Computed values

Ge5Si [P3m1]
functional: PET-OMat-S (machine-learned potential)
unit-cell volume (6 atoms): 139.4 Å³
volume per atom: 23.24 Å³

N₅Ti₄Y [Immm]
functional: DFT (r2SCAN)
cell volume: 209.0 Å³
number of formula units Z: 2

LaNaO₆Ta₂ [Fm3̄m]
functional: MACE-MPA-0 (machine-learned potential)
conventional cell volume: 520.8 Å³
number of atoms in the cell: 40

molybdenum diphosphide [C2/m]
functional: DFT (r2SCAN)
cell volume V (Z = 4): 175.7 Å³

CN₂Nb₃ [Amm2]
functional: DFT-PBEsol
volume of the conventional unit cell (Z = 2): 137.9 Å³

Sr3Hg2Tl [Cmmm]
functional: r2SCAN+rVV10
conventional cell volume: 374.4 Å³
number of formula units Z: 2

F₇FeNa₂Zn [Ima2]
functional: PBE+U
unit cell volume: 590.0 Å³
number of atoms in the cell: 44

CdCl₆CsTl [P312]
functional: r2SCAN+D3(BJ)-ATM
cell volume V (Z = 1): 308.3 Å³